DFT results

Calculations on Cs8Hf4AsF21 (P3m1) with r2SCAN, harmonic, at constant volume yield a harmonic heat capacity at 298 K by r2SCAN of 762 J/(mol K).

With r2SCAN, harmonic, at constant volume, we obtain for LiSi8 (P-6m2) a harmonic heat capacity at 298 K by r2SCAN of 184.5 J/(mol K).